{"compound": "cristobalite-like BPO4", "system": "face: (1 0 0), atoms: as cut", "method": "a search for surface states (r²SCAN)", "computed portion of the bandgap spanned by surface states [eV]": 6.62, "computed intrusion of filled surface bands into the bulk gap [eV]": 3.11, "computed in-gap extent of unoccupied surface states below the bulk CBM [eV]": 3.51}